CoRu4WNb2 (C2/m) by PET-OMat-S (machine-learned potential) -> bulk modulus K 248 GPa
Sn2InMgSr (I-4m2) by DFT (r2SCAN) -> average interband dielectric loss factor ε″ over the 800–2500 nm band 19
MgAgF3(10-14) (R-3c), terminated by F over AgMgF, from the bulk band edges by hybrid DFT (HSE06) -> VBM depth below vacuum 8.1 eV
Pd3NiZr2HfAs4 (Pm) by DFT (r2SCAN) -> dNN(Ni–As) 2.45 angstrom, dNN(Pd–As) 2.48 angstrom, dNN(Zr–As) 2.61 angstrom, dNN(Hf–As) 2.75 angstrom